Computed values

r²SCAN gives monoclinic intermetallic La4Cu2Ag5 (space group P2/m) a width of the hyperbolic frequency range of 0.00 eV and an average interband contribution to Im(ε) in the 800–2500 nm range of 37. r²SCAN gives orthorhombic intermetallic MgAgZn (space group Imma) a width of the hyperbolic frequency range of 0.00 eV and an average interband contribution to Im(ε) in the 800–2500 nm range of 45. r2SCAN+rVV10 gives tetragonal BaNiSi (barium nickel silicide) (space group P4/nmm) a width of the hyperbolic frequency range of 0.00 eV and an average interband contribution to Im(ε) in the 800–2500 nm range of 21. r²SCAN predicts that tetragonal HfIr2Si2 (hafnium iridium silicide) (space group I4/mmm) has a width of the hyperbolic frequency range of 0.00 eV and an average interband contribution to Im(ε) in the 800–2500 nm range of 22. r²SCAN gives orthorhombic intermetallic La3Cu2Zn3 (space group Cmcm) a width of the hyperbolic frequency range of 0.00 eV and an average interband contribution to Im(ε) in the 800–2500 nm range of 51. r²SCAN gives rhombohedral Ba2ScTiS6 (barium scandium titanium sulfide) (space group R-3m) a width of the hyperbolic frequency range of 0.00 eV and an average interband contribution to Im(ε) in the 800–2500 nm range of 3.0. r²SCAN predicts that triclinic intermetallic Ag3Zn2Al3 (space group P-1) has a width of the hyperbolic frequency range of 0.00 eV and an average interband contribution to Im(ε) in the 800–2500 nm range of 61. r²SCAN predicts that tetragonal intermetallic YPd4Ga2 (space group P4_2/mnm) has a width of the hyperbolic frequency range of 0.00 eV and an average interband contribution to Im(ε) in the 800–2500 nm range of 41.